Calculated properties

Formula	Symmetry	Case	observed	Theory	Remark	Result
Hf5GaSn3	P63/mcm	-	-	r2SCAN	-	shear modulus 78.1 GPa; Young's modulus 194 GPa; Poisson's coefficient ν 0.24; density ρ 11.8 g/cm^3; bulk modulus 124 GPa; Ranganathan–Ostoja-Starzewski anisotropy index 0.04
RaMnO₃	P6₃/mmc, No. 194	-	-	HSE06	-	maximum local moment m_max 2.55 μ_B; volume magnetization μ_0M 0.00 T; E(lowest non-FM order) − E(FM) -114 meV per magnetic atom
NaReO₄	I4₁/a, No. 88	-	-	HSE06	-	computed direct band gap 5.14 eV
CoPt3	Pm-3m	-	ordered moment 1.64 μB (Cu3Au type, for Co, atomically ordered)	HISS	-	mean density of states in a window of roughly ±0.4 eV centred on E_F 0.472 states/eV per atom; spin polarization P close to the Fermi level 4.09 %; maximum local spin moment 2.507 μ_B
C₂₀H₂₀N₆O₈Zn	P1̄, No. 2	-	-	r²SCAN+rVV10	-	Pugh ratio (K/G) 2.67; longitudinal sound velocity 4.92 km/s; transverse sound velocity 2.46 km/s; mean acoustic wave velocity 2.76 km/s; Debye temperature (Θ_D) 400 K; theoretical minimum κ_L 1.3 W/(m·K)
Eu₄STe₃	C2/m, No. 12	-	-	PBEsol	-	net magnetization 3.48 Bohr magnetons per atom
CaCO₃(101̄1) grown on GaPO₄(101̄0), fit 3	-	-	-	r²SCAN+rVV10	-	shortest nearest-neighbor distance across the interface 1.84 Å
SrZnPoO	P6₃mc, No. 186	-	-	r2SCAN	-	conduction-band density-of-states effective mass 0.14 m_0; electron effective density of states (Nc) at 300 K 1.3e+18 cm^-3; gap to the next-higher conduction band 0.72 eV; effective mass (holes) 0.62 m_0; valence-band density-of-states effective mass 1.5 m_0; effective valence band density of states (300 K) 4.7e+19 cm^-3
Ga₄Al₃P₃Sb₄	R3m, No. 160	+0.8% (0001) biaxial strain	-	r2SCAN	-	E_strain 1.320 meV atom⁻¹; half-trace of the in-plane stress tensor (compression negative) 1.109 GPa
Zr₂Mn₂C₃	C2/m, No. 12	-	-	r2SCAN	-	bare plasma frequency ω_pl 0.71 eV; Fermi-surface rms average of v_F 1.70 ×10⁵ m/s; bulk resistivity × electron mean free path 186 ×10⁻¹⁶ Ω m²; lowest Drude plasma frequency 0.51 eV; maximum plasma energy ħω_p 0.90 eV; ρλ along the most favorable axis 130 ×10⁻¹⁶ Ω m²
CdZnGeO₄	P2/m, No. 10	-	-	MACE-MPA-0 (machine-learned potential)	-	modulus of rigidity (Hill average) 51.82 GPa; Hill-averaged Young's modulus 139.8 GPa; isotropic Poisson ratio (VRH) 0.349; speed of sound (longitudinal, polycrystalline) 5.793 km/s; shear sound speed (polycrystalline) 2.789 km/s; θ_D^el 417.3 K
ErMoO₄Cl	C2/m, No. 12	F at the O position (F_{O}), crystallographic position 8j, x/a = 0.2, y/b = 0.31, z/c = 0.15	-	r²SCAN with HSE06 band edges	-	no-phonon line energy for hole trapping by the defect in charge state 0 2.64 eV; Franck–Condon relaxation energy on hole trapping by the 0 charge state 1.52 eV; ⟨ħω⟩ (h⁺ capture, initial q = 0) 57 meV; ΔE_b (classical, nonradiative hole capture, q = 0) 0.21 eV; vertical emission energy for radiative hole capture by the 0 state 1.12 eV; full width at half maximum of the emission band at 300 K for hole capture at charge 0 0.77 eV
BaGa(BO₃)F₂	P6₃/m, No. 176	Mg at the Ga position (Mg_{Ga})	-	r²SCAN with HSE06 band edges	further charges may be stable	full width at half maximum of the emission band at 300 K for electron capture at charge 0 0.87 eV
Sr3Ga4O9	P-1	Mg on Ga's site, site 2i at 0.39 0.17 0.8	-	HSE06	further charges may be stable	full width at half maximum of the emission band at 300 K for electron capture at charge 0 0.70 eV
Li₂Pt	P6/mmm, No. 191	-	-	r2SCAN	-	bare conduction-electron plasma energy E_p 5.97 eV; minimum principal-axis bare plasma energy ħω_p,min 3.94 eV; first (lowest) plasmon energy 7.78 eV; interband transition threshold 0.70 eV; solar-weighted absorptance of an optically thick sample 43 %
Na2ScBr5	Cmcm	-	-	r²SCAN+rVV10 shifted to the HSE06 gap	-	static index of refraction (electronic only) 1.77; ion-clamped dielectric constant 3.12; n(589 nm) 1.81; Δn(λ → ∞) 0.054; refractive-index anisotropy at 589 nm 0.061; Abbe no. 22
Ga₂Te₅	Cmc2₁, No. 36	electron transport	-	HSE06 with spin–orbit coupling	-	Seebeck coefficient at 600 K and a carrier concentration of 1e+18 cm⁻³ -610 μV/K; Seebeck coefficient at 600 K and a carrier concentration of 1e+19 cm⁻³ -412 μV/K; Seebeck coefficient at 600 K and a carrier concentration of 1e+20 cm⁻³ -215 μV/K; Seebeck coefficient at 600 K and a carrier concentration of 1e+21 cm⁻³ -39 μV/K
CsNa₂P	Pmmn, No. 59	-	-	r2SCAN	without LO-TO splitting	maximum zone-center phonon frequency (no LO-TO splitting) 233 cm-1
La11Ir4In9	Cmmm	-	-	r2SCAN	-	(ρλ)_max (worst transport axis) 50.7 ×10⁻¹⁶ Ω m²
CaAlSiN₃	Cc, No. 9	-	CaAlSiN3 (Cmc21): optical gap 5.3 eV (powder, absorption edge, approximate, diffuse reflection)	AM05	-	computed E_g 3.34 eV
C₃H₁₀N₂O₂	Pna2₁, No. 33	-	-	r²SCAN+rVV10	-	⟨V_Bader⟩(C) 7.7 Å^3; ⟨V_Bader⟩(H) 5.1 Å^3; ⟨V_Bader⟩(O) 17.3 Å^3; ⟨V_Bader⟩(N) 14.2 Å^3
Y₃Rh₇P₄	C2/m, No. 12	-	-	r2SCAN	-	shear modulus 79.5 GPa; Young's modulus 207 GPa; Poisson's coefficient ν 0.30; density ρ 8.39 g/cm^3; bulk modulus 174 GPa; Ranganathan–Ostoja-Starzewski anisotropy index 0.21
K3TlFe2Cl9	Cm	-	-	r²SCAN+U+rVV10 shifted to the HSE06 gap	-	static index of refraction (electronic only) 1.93; ion-clamped dielectric constant 3.71; n(589 nm) 2.44; Δn(λ → ∞) 0.071; refractive-index anisotropy at 589 nm 0.289; optical absorption edge at 1 μm⁻¹ (direct transitions only) 1.96 eV
Bi4InSe7	P-3m1	-	-	Meep, on r²SCAN+rVV10	-	wire grid polarizer contrast ratio at 248 nm 18.9 dB; 248 nm transmittance as a wire-grid polarizer 49 %